Computed values

At the r2SCAN shifted to the HSE06 gap + SOC level, At1 Ca2 N1 in No. 166 shows a calculated onset above band gap of 1.07 eV, an onset of direct absorption at 10 per μm of 3.31 eV, a direct absorption at 589 nm of 0.66 per μm and an efficiency of an ideal solar cell 0.5 μm thick by direct absorption of 14.6 %.
According to r2SCAN, Ag1 Ge2 Pd1 Sr1 in No. 119 has a unscreened plasma energy of free electrons of 5.41 eV, a least unscreened plasma energy over polarisations of 4.82 eV, a lowest plasmon of 13.39 eV, a plasmonic quality −ε1/ε2 at 633 nm of 0.33, a sunlight absorbed by an opaque piece of 43 % and a daylight through a 10 nm film of 50 %.
At the r2SCAN level, Gd3Mg3InGa2 in P-62m shows an energy of formation of -0.52 eV/atom.
According to r2SCAN, In8 Mg2 Pt1 in No. 123 has a states at the Fermi level per eV per atom of its element (Pt 5d) of 0.20, a states at the Fermi level per eV per atom of its element (In 5s) of 0.12 and a states at the Fermi level per eV per atom of its element (In 5p) of 0.30.
At the r2SCAN+rVV10 level, silicon ditelluride in No. 14 shows a barrier to sliding of 4.89 meV/Å² and a barrier to sliding, at the harder gap if there are two of 4.89 meV/Å².
At the PBEsol level, Ca1 Ir1 La2 O6 in No. 148 (with the lattice vectors of CaLa2CoO6) shows an elastic constant C13 of 152.0 GPa, an elastic constant C33 of 223.1 GPa, an elastic constant C44 of 22.56 GPa, a largest spin moment on one atom of 0.490 μB, a Poisson's ratio (Hill average) of 0.443 and a longitudinal speed of sound in a polycrystal of 5.313 km/s.
At the r2SCAN level, the (10-11) facet of Ba1 Pt1 in No. 194 (terminated by Pt over Ba) shows a work function of 3.33 eV.
According to r2SCAN+U, Ba2 O6 Ta1 W1 in No. 225 (temperature: 600 K) has a frequency below which heat is carried in 100 nm grains (50%) of 111 cm-1 and a frequency below which heat is carried in 100 nm grains (90%) of 322 cm-1.